Simulation summary

At the r2SCAN+SOC level, n-type conduction in ε-VO5P (space group Cc) shows a peak τ-scaled power factor σS²/τ at 300 K of 15 ×10¹⁰ W/(m K² s), a peak τ-scaled power factor σS²/τ at 600 K of 27 ×10¹⁰ W/(m K² s) and a peak τ-scaled power factor σS²/τ at 900 K of 30 ×10¹⁰ W/(m K² s). At the HSE06+SOC level, free holes in β-TiAl2O5 (space group Cmcm) shows a peak τ-scaled power factor σS²/τ at 300 K of 6.5 ×10¹⁰ W/(m K² s), a peak τ-scaled power factor σS²/τ at 600 K of 21 ×10¹⁰ W/(m K² s) and a peak τ-scaled power factor σS²/τ at 900 K of 33 ×10¹⁰ W/(m K² s). According to r2SCAN+SOC, electrons in SrHI (space group P4/nmm) has a peak τ-scaled power factor σS²/τ at 300 K of 9.1 ×10¹⁰ W/(m K² s), a peak τ-scaled power factor σS²/τ at 600 K of 29 ×10¹⁰ W/(m K² s) and a peak τ-scaled power factor σS²/τ at 900 K of 58 ×10¹⁰ W/(m K² s). At the r2SCAN+SOC level, free holes in ScAgF4 (space group P2_1/c) shows a peak τ-scaled power factor σS²/τ at 300 K of 6.0 ×10¹⁰ W/(m K² s), a peak τ-scaled power factor σS²/τ at 600 K of 9.6 ×10¹⁰ W/(m K² s) and a peak τ-scaled power factor σS²/τ at 900 K of 9.6 ×10¹⁰ W/(m K² s). At the HSE06+SOC level, n-type conduction in SnCd2SiP4 (space group I-4) shows a peak τ-scaled power factor σS²/τ at 300 K of 11 ×10¹⁰ W/(m K² s), a peak τ-scaled power factor σS²/τ at 600 K of 38 ×10¹⁰ W/(m K² s) and a peak τ-scaled power factor σS²/τ at 900 K of 68 ×10¹⁰ W/(m K² s). According to HSE06+SOC, n-type conduction in CdC2O2N2H6I2 (space group P-1) has a peak τ-scaled power factor σS²/τ at 300 K of 13 ×10¹⁰ W/(m K² s), a peak τ-scaled power factor σS²/τ at 600 K of 27 ×10¹⁰ W/(m K² s) and a peak τ-scaled power factor σS²/τ at 900 K of 39 ×10¹⁰ W/(m K² s). At the r2SCAN+U+SOC level, free holes in NiLi2O3 (space group C2/m) shows a peak τ-scaled power factor σS²/τ at 300 K of 12 ×10¹⁰ W/(m K² s), a peak τ-scaled power factor σS²/τ at 600 K of 22 ×10¹⁰ W/(m K² s) and a peak τ-scaled power factor σS²/τ at 900 K of 25 ×10¹⁰ W/(m K² s). According to r2SCAN+SOC, n-type conduction in SeO2 (space group P4_2/mbc) has a peak τ-scaled power factor σS²/τ at 300 K of 11 ×10¹⁰ W/(m K² s), a peak τ-scaled power factor σS²/τ at 600 K of 21 ×10¹⁰ W/(m K² s) and a peak τ-scaled power factor σS²/τ at 900 K of 31 ×10¹⁰ W/(m K² s).